Calculated properties

Crystal, Space group, Functional, ρ × λ parallel to the c axis [10⁻¹⁶ Ω m²]
Pt2Ga3, "P-3m1, No. 164", DFT-PBEsol, 25.45